First-principles data

formula & space group & theory & result \\
\hline
tetragonal NbNiAuAl & P4mm, #99 & r²SCAN & unit cell volume 59.00 Å³; number of formula units Z 1 \\
CuScSi2O6 & C2/c & GGA-PBEsol & conventional cell volume 554.8 Å³; number of atoms in the cell 40; volume per atom 13.87 Å³ \\
monoclinic WAl$_{35}$As$_{18}$P$_{18}$ & Pm, #6 & r2SCANh & volume of the conventional unit cell (Z = 1) 1557 Å³; volume per atom 21.62 Å³ \\
tetragonal CuMg$_{2}$AlTe$_{4}$ & I-4, #82 & r2SCAN+rVV10 & conventional cell volume (16 atoms) 481.4 Å³; volume per atom 30.09 Å³ \\
CaCoN & P21/c & r²SCAN & cell volume V 163.4 Å³; number of atoms in the cell 12 \\
α-cristobalite GeO2 & P41212 & rev-vdW-DF2 & cell volume (12 atoms) 175.4 Å³; volume per atom 14.61 Å³ \\
tetragonal BaFe$_{2}$CmO$_{5}$ & P4/mmm, #123 & r2SCAN+U & conventional cell volume 119.0 Å³; number of atoms in the cell 9 \\
tetragonal CuIn$_{3}$ & I4/mmm, #139 & optB88-vdW & volume of the unit cell (8 atoms) 183.2 Å³; volume per atom 22.90 Å³ \\
monoclinic WMo$_{3}$Te$_{3}$S$_{2}$Se$_{3}$ & Pm, #6 & r2SCAN+rVV10 & conventional cell volume 263.3 Å³; number of atoms in the cell 12; volume per atom 21.95 Å³ \\
tetragonal LuHBr & P4/nmm, #129 & r2SCAN+rVV10 & unit cell volume (6 atoms) 106.3 Å³; volume per atom 17.71 Å³ \\
tetragonal MgHg$_{4}$Te$_{5}$ & I-4m2, #119 & GGA-PBE & conventional cell volume (20 atoms) 740.2 Å³ \\
tetragonal V$_{3}$B$_{2}$ & P4/mbm, #127 & HSE06 & conventional cell volume 96.15 Å³; number of atoms in the cell 10 \\